{"formula": "GaAlC", "sg": "F-43m", "xc": "MACE-MPA-0 (machine-learned potential)", "conventional cell volume (12 atoms) [Å³]": 159.9}
{"formula": "scheelite-type NaIO4", "xc": "HSE", "unit-cell volume [Å³]": 346.6, "number of atoms in the cell": 24, "volume per atom [Å³]": 14.44}
{"formula": "InNO3", "sg": "R3m", "xc": "GGA-PBE", "unit cell volume (hexagonal axes) [Å³]": 268.1, "number of formula units Z": 3}
{"formula": "Li3Ce3PuS8", "sg": "R-3m", "xc": "r²SCAN", "unit cell volume (hexagonal axes, 45 atoms) [Å³]": 1064, "volume per atom [Å³]": 23.65}
{"formula": "NbW3S2Se6", "sg": "P3m1", "xc": "DFT-LDA", "unit cell volume [Å³]": 230.9, "number of atoms in the cell": 12, "volume per atom [Å³]": 19.24}
{"formula": "Zn5Re2N8", "sg": "P-4", "xc": "r²SCAN", "cell volume (Z = 1) [Å³]": 191.7, "volume per atom [Å³]": 12.78}
{"formula": "Ag2HfSeO6", "sg": "R3", "xc": "r²SCAN", "unit-cell volume (hexagonal axes, Z = 3) [Å³]": 389.9}
{"formula": "CoCuAl2", "sg": "Imm2", "xc": "GAM", "remark": "doubtful: it relaxed to a cell whose proportions differ from the given one's by over 8%", "unit cell volume (8 atoms) [Å³]": 100.3}
{"formula": "MoIr9", "sg": "P-6m2", "xc": "PET-OMat-S (machine-learned potential)", "unit cell volume (10 atoms) [Å³]": 146.5}
{"formula": "La3Se4", "sg": "I-43d", "xc": "r2SCAN+rVV10", "unit cell volume (28 atoms) [Å³]": 743.1}
{"formula": "TaNb5W4Mo2", "sg": "I4mm", "xc": "GGA-PBEsol", "unit cell volume [Å³]": 393.9, "number of formula units Z": 2}
{"formula": "Ir8AgAu", "sg": "P2/m", "xc": "PET-OMat-S (machine-learned potential)", "volume of the unit cell (Z = 1) [Å³]": 150.8}